DFT results

Within DD-RSH-CAM, rhombohedral CS14 in No. 166 is found to have a theoretical smallest direct gap of 4.875 eV.
rhombohedral Ba3Ga4O9 in No. 166 was studied in DD-r²SCANH, where its theoretical smallest direct gap equals 4.861 eV.
Within rVV10, tetragonal FrK2NbO4 in No. 121 (shear strain of +1.5% between the [110] and [001] directions) is found to have a theoretical smallest direct gap of 3.296 eV.
trigonal MgZn5Te6 in No. 156 (under biaxial strain of -0.8% in the (10-10) plane) was studied in DFT-PBEsol, where its theoretical smallest direct gap equals 1.268 eV.
Mg2HfZrN4 in P2/m was studied in r²SCANh, where its theoretical smallest direct gap equals 2.148 eV.
Within B3PW91, Ga2AlBN4 in P-42m is found to have a theoretical smallest direct gap of 4.655 eV.
Within M06-HF, rhombohedral CsRhTe2 in No. 166 is found to have a theoretical smallest direct gap of 5.519 eV.
Within DFT-HSE06, monoclinic Ba2Ag2S2Se(001) in No. 12 (11.9 Å thick layer) is found to have a theoretical smallest direct gap of 2.195 eV.